{"formula": "Al3As2Sb", "sg": "C222_1", "xc": "r²SCAN", "cell volume (24 atoms) [Å³]": 598.4}
{"formula": "NbV3Ru6", "sg": "P2_1/m", "xc": "r²SCAN", "cell volume (20 atoms) [Å³]": 279.0}